Au2CsAs [Imma, No. 74] (start: HSE06) was studied in G0W0 from HSE06, where its minimum direct G0W0 band gap (HSE06 starting point) equals 2.43 eV and its smallest vertical gap relative to the band gap Eg, both from HSE06-based G₀W₀ equals 0.18 eV.

ScCo2Si2 [I4/mmm] was studied in DFT (PBEsol), where its average volume per atom equals 13.3 Å^3/atom.

WBeN2 [P63mc, No. 186] was studied in r2SCAN meta-GGA, where its me* equals 1.26 m₀.

Na11Te4F3 [I-4m2] was studied in r2SCAN meta-GGA (remark: without LO-TO splitting), where its maximum zone-center phonon frequency (no LO-TO splitting) equals 298 cm⁻¹.

Rb5LiMoO6 [P-4m2] (no spin) was studied in r2SCAN meta-GGA, where its E_f equals -1.70 eV atom⁻¹.

Within r2SCAN+rVV10, V5F12 [P-1] is found to have a density of 3.86 g/cm³, a cohesive energy per atom of 5.24 eV atom⁻¹ and a total DOS at the Fermi energy of 0.469 per eV per atom.

LiSbS2 [Fdd2, No. 43] was studied in rev-vdW-DF2, where its magnetic moment equals 0.00 μ_B/atom.

NaO2 [Pnnm] was studied in r2SCAN meta-GGA, where its E_f equals -0.86 eV atom⁻¹. Measurements on NaO2 (Fm-3m) find a formation enthalpy of -260.2 kJ/mol (298 K).

Tc2VSi [Fm-3m, No. 225] was studied in r2SCAN meta-GGA, where its density equals 8.67 g/cm³, its ΔE vs. competing phases equals -54 meV per atom, its cohesive energy per atom equals 6.06 eV atom⁻¹ and its total DOS at the Fermi energy equals 0.47 per eV per atom.

NbBr3F6 [C2, No. 5] was studied in r2SCAN+rVV10, where its density equals 3.72 g/cm³, its ΔE vs. competing phases equals 11 meV per atom and its cohesive energy per atom equals 3.79 eV atom⁻¹.

CaF2-type CoSi2 (+2% axial strain along [110] at fixed cross-section) was studied in PET-MAD-S 1.6 (machine-learned potential), where its lowest Γ-point phonon frequency excluding acoustic modes (imaginary reported as negative) equals 280.9 cm⁻¹.

Within r2SCAN+rVV10, Co2Fe4SiP [P-4m2, No. 115] is found to have a maximum local magnetic moment of 2.85 μB, a magnetisation μ0M of 1.51 T, an abs((N_↑ − N_↓)/(N_↑ + N_↓)) at EF of 87 % and a lowest energy among non-FM spin configurations, referenced to FM of 197 meV per magnetic atom.

Within DFT-LDA, a sheet of TiTe2 (two layers, parallel, Te over Te) is found to have a D(E) averaged from about 0.2 eV below to about 0.2 eV above EF of 0.498 states/eV per atom and an interlayer binding energy of the bilayer of 0.135 J m⁻².

PbHgF4 [P4/mmm] was studied in r2SCAN meta-GGA, where its average volume per atom equals 15.6 Å^3/atom.

Within HSE06 hybrid DFT, Ag2CaO2 [P41212, No. 92] is found to have a calculated band-gap energy of 2.32 eV.

Within r2SCAN meta-GGA, Nb4C3 [Pm-3m, No. 221] is found to have a shear modulus μ of 136.1 GPa and a Young modulus of 351 GPa.

BiMgNa [P4/nmm, No. 129] was studied in DFT (PBE), where its density equals 4.80 g/cm³ and its cohesive energy per atom equals 2.12 eV atom⁻¹.

AgPd3Ba2 [P63/mmc, No. 194] was studied in r2SCAN meta-GGA, where its density equals 8.61 g/cm³, its cohesive energy per atom equals 3.72 eV atom⁻¹ and its total DOS at the Fermi energy equals 0.365 per eV per atom.

Within r2SCAN meta-GGA, RuNaO2F2 [I41md, No. 109] is found to have a density of 4.63 g/cm³ and a cohesive energy per atom of 4.32 eV atom⁻¹.

Within r2SCAN meta-GGA, AlNaTe2 [Pna21, No. 33] is found to have a r2SCAN electronic dielectric constant of 5.68.

Within r2SCAN meta-GGA, FeMn2Ge [Cmcm, No. 63] is found to have a maximum local magnetic moment of 3.18 μB, a magnetisation μ0M of 1.92 T, an abs((N_↑ − N_↓)/(N_↑ + N_↓)) at EF of 14 % and a lowest energy among non-FM spin configurations, referenced to FM of 18 meV per magnetic atom.

Within r2SCAN+rVV10, Sn3Te2Br2 [R-3m] is found to have a me* of 0.26 m₀.

Within r2SCAN+rVV10, Sc2K2As2O7 [P-3m1, No. 164] is found to have an E_f of -2.44 eV atom⁻¹.

Within SevenNet-0 (machine-learned potential), Rb [Im-3m] (+0.8% biaxial strain in the (001) plane) (remark: doubtful: the cell may not be fully relaxed) is found to have an E_strain of 0.000 meV per atom and an average in-plane stress (tensile positive) of 0.000 GPa.